First-principles data

HfInBiSe [No. 164] by r2SCAN+rVV10 -> theoretical density 8.72 g/cm3, signed distance to the hull of all other phases (positive above) 254 meV per atom, E_coh 4.10 eV atom⁻¹, total DOS at the Fermi energy 0.61 per eV per atom
TiRhP [P-62m] by DFT (PBEsol) -> theoretical VBM–CBM gap 0.00 eV